Calculated properties

Formula, Symmetry, Functional, N(E) within ~0.2 eV of EF [states/eV per atom], Fermi velocity averaged over the Fermi surface [10⁵ m/s]
Cr3Ge, "Pm-3m, #221", PBEsol, 1.478, 2.264